Calculated properties

Compound  Symmetry  Method  Result
Cs3NaV2Cl9  C2/m  r²SCAN+U+rVV10  energy separation to the next valence band of the same spin 0.42 eV
SrScCmO4  Cmc21  r²SCAN  energy separation to the next valence band of the same spin 0.00 eV
Li2Fe2O(PO4)2F  P1  r²SCAN+U  energy separation to the next valence band of the same spin 0.05 eV
CsScCrCl6  C2  r²SCAN+U+rVV10  energy separation to the next valence band of the same spin 0.96 eV; magnitude of the VBM offset between spin channels 2.46 eV